Calculated properties

| Compound | Space group | Method | Density [g/cm³] | Cohesive energy [eV/atom] |
|---|---|---|---|---|
| Ti2FeKO6 | Imm2, No. 44 | r2SCAN | 3.61 | 5.94 |